KAgZnBr₄ (P2₁/m, #11) was studied in r2SCAN+rVV10, where its energy above hull equals 28 meV/atom, its cohesive energy equals 2.78 eV/atom and its density equals 4.38 g/cm³.